In₄HfC₄ [P3̄m1]
functional: DFT-r2SCAN
shear modulus: 68 GPa
Young's modulus: 171 GPa

Sr2InGa3 [Cm]
functional: DFT-r2SCAN
shear modulus: 32.3 GPa
Young's modulus: 78.1 GPa
Poisson ratio: 0.21
density: 5.51 g/cm³
hydrostatic bulk modulus: 44.8 GPa
universal anisotropy index: 0.25

AlAg₂BSe₄ [I4̄]
functional: r2SCAN+rVV10
shear modulus: 11 GPa
Young's modulus: 32 GPa

FeSr₃O₄F [I4/mcm]
functional: r2SCAN+U
shear modulus: 52.3 GPa
Young's modulus: 132 GPa
Poisson ratio: 0.27
density: 5.07 g/cm³
hydrostatic bulk modulus: 93.2 GPa
universal anisotropy index: 0.08

RuPd₂F₈ [C2/m]
functional: DFT-r2SCAN
shear modulus: 17.9 GPa
Young's modulus: 48.1 GPa
Poisson ratio: 0.34
density: 5.33 g/cm³
hydrostatic bulk modulus: 34.8 GPa
universal anisotropy index: 12

Al₂ZrMg [P4/mmm]
functional: DFT-r2SCAN
shear modulus: 75 GPa
Young's modulus: 177 GPa

Sc₄CPS₂ [P2/m]
functional: DFT-r2SCAN
shear modulus: 83.4 GPa
Young's modulus: 201 GPa
Poisson ratio: 0.21
density: 3.54 g/cm³
hydrostatic bulk modulus: 115 GPa
universal anisotropy index: 0.12

PrTlTe₂ [R3̄m]
functional: r2SCAN+rVV10
shear modulus: 20.0 GPa
Young's modulus: 50.1 GPa
Poisson ratio: 0.25
density: 6.86 g/cm³
hydrostatic bulk modulus: 33.6 GPa
universal anisotropy index: 1.7
experiment: density = 6.76 g/cm³ (α-NaFeO2 type, X-ray density)

In₆IrSb₂ [P6̄2m]
functional: r2SCAN+rVV10
shear modulus: 8.2 GPa
Young's modulus: 23.6 GPa
Poisson ratio: 0.44
density: 8.49 g/cm³
hydrostatic bulk modulus: 65.6 GPa
universal anisotropy index: 29

VTeSe [C2/m]
functional: r2SCAN+rVV10
shear modulus: 14.7 GPa
Young's modulus: 38.6 GPa
Poisson ratio: 0.31
density: 6.01 g/cm³
hydrostatic bulk modulus: 28.8 GPa
universal anisotropy index: 4.5

Co₂Si [P6̄2m]
functional: DFT-r2SCAN
shear modulus: 86 GPa
Young's modulus: 229 GPa
experiment: Co2Si (Pnma): Young's modulus = 150 GPa

LaVS3 [Pnma]
functional: DFT-r2SCAN
shear modulus: 52.9 GPa
Young's modulus: 133 GPa
Poisson ratio: 0.25
density: 4.77 g/cm³
hydrostatic bulk modulus: 90.0 GPa
universal anisotropy index: 0.15

W₂AgCaO₈ [P1̄]
functional: DFT-r2SCAN
shear modulus: 41.9 GPa
Young's modulus: 107 GPa
Poisson ratio: 0.28
density: 6.85 g/cm³
hydrostatic bulk modulus: 64.9 GPa
universal anisotropy index: 2.7

Pt₂PdMg [P4/mmm]
functional: DFT-r2SCAN
shear modulus: 64.2 GPa
Young's modulus: 172 GPa
Poisson ratio: 0.34
density: 14.3 g/cm³
hydrostatic bulk modulus: 182 GPa
universal anisotropy index: 0.77

ScNiAs [F-43m]
functional: DFT-r2SCAN
shear modulus: 76 GPa
Young's modulus: 189 GPa

anilite (Cu₇S₄)
functional: r2SCAN+rVV10
shear modulus: 18 GPa
Young's modulus: 51 GPa

CoZrSc₄ [C2/m]
functional: DFT-r2SCAN
shear modulus: 39.7 GPa
Young's modulus: 99.2 GPa
Poisson ratio: 0.25
density: 4.26 g/cm³
hydrostatic bulk modulus: 65.2 GPa
universal anisotropy index: 0.25

SrPdGe3 [I4mm]
functional: DFT-r2SCAN
shear modulus: 30.8 GPa
Young's modulus: 81.8 GPa
Poisson ratio: 0.33
density: 6.62 g/cm³
hydrostatic bulk modulus: 79.9 GPa
universal anisotropy index: 0.24

AgCo₂Sc₈ [Imm2]
functional: DFT-r2SCAN
shear modulus: 33.8 GPa
Young's modulus: 87.4 GPa
Poisson ratio: 0.29
density: 4.36 g/cm³
hydrostatic bulk modulus: 69.8 GPa
universal anisotropy index: 0.17

SnAl₂ZnP₄ [I4̄2m]
functional: DFT-r2SCAN
shear modulus: 47 GPa
Young's modulus: 119 GPa

ZnNb₄C₂ [Cmcm]
functional: DFT-r2SCAN
shear modulus: 112 GPa
Young's modulus: 288 GPa
Poisson ratio: 0.28
density: 7.88 g/cm³
hydrostatic bulk modulus: 219 GPa
universal anisotropy index: 0.49

Pd5Ga2 [Pnma]
functional: DFT-r2SCAN
shear modulus: 57.7 GPa
Young's modulus: 155 GPa
Poisson ratio: 0.35
density: 10.9 g/cm³
hydrostatic bulk modulus: 169 GPa
universal anisotropy index: 0.15

In₂Zn₂O₅ [P6₃/mmc]
functional: DFT-r2SCAN
shear modulus: 46.8 GPa
Young's modulus: 127 GPa
Poisson ratio: 0.36
density: 6.30 g/cm³
hydrostatic bulk modulus: 153 GPa
universal anisotropy index: 0.45

GaScSi [C2/m]
functional: DFT-r2SCAN
shear modulus: 59.0 GPa
Young's modulus: 147 GPa
Poisson ratio: 0.25
density: 4.67 g/cm³
hydrostatic bulk modulus: 96.0 GPa
universal anisotropy index: 0.63

HfTiN [P3m1]
functional: DFT-r2SCAN
shear modulus: 84.7 GPa
Young's modulus: 219 GPa
Poisson ratio: 0.29
density: 9.52 g/cm³
hydrostatic bulk modulus: 174 GPa
universal anisotropy index: 3.5

VNiIrGa [I-4m2]
functional: DFT-r2SCAN
shear modulus: 80.0 GPa
Young's modulus: 215 GPa
Poisson ratio: 0.35
density: 11.9 g/cm³
hydrostatic bulk modulus: 231 GPa
universal anisotropy index: 0.78

Mg₃Ag₂F₈ [C2/m]
functional: DFT-r2SCAN
shear modulus: 16.8 GPa
Young's modulus: 46.3 GPa
Poisson ratio: 0.38
density: 4.19 g/cm³
hydrostatic bulk modulus: 62.7 GPa
universal anisotropy index: 1.6

Heusler Co2MnGa [Fm-3m]
functional: DFT-r2SCAN
shear modulus: 102 GPa
Young's modulus: 261 GPa
Poisson ratio: 0.28
density: 8.80 g/cm³
hydrostatic bulk modulus: 194 GPa
universal anisotropy index: 1.6

ZnAg₂SiS₄ [Pmn2₁]
functional: DFT-r2SCAN
shear modulus: 20.6 GPa
Young's modulus: 56.0 GPa
Poisson ratio: 0.36
density: 4.37 g/cm³
hydrostatic bulk modulus: 66.1 GPa
universal anisotropy index: 0.53
experiment: ZnAg2SiS4 (monoclinic, Pc): density = 4.366 g/cm³ (calculated from X-ray cell)

Sc₄AsSe₃ [Cmmm]
functional: DFT-r2SCAN
shear modulus: 50.6 GPa
Young's modulus: 127 GPa
Poisson ratio: 0.25
density: 4.98 g/cm³
hydrostatic bulk modulus: 86.3 GPa
universal anisotropy index: 0.94

BaPdCl4 [Pbcn]
functional: r2SCAN+rVV10
shear modulus: 11.4 GPa
Young's modulus: 30.3 GPa
Poisson ratio: 0.33
density: 4.02 g/cm³
hydrostatic bulk modulus: 29.0 GPa
universal anisotropy index: 0.63

Sr4MgSi2N6 [Fddd]
functional: DFT-r2SCAN
shear modulus: 47.1 GPa
Young's modulus: 121 GPa
Poisson ratio: 0.29
density: 4.27 g/cm³
hydrostatic bulk modulus: 93.2 GPa
universal anisotropy index: 1.0